First-principles data

r2SCAN gives BaB2O3F2 (P31m) a static relative permittivity of 9.0.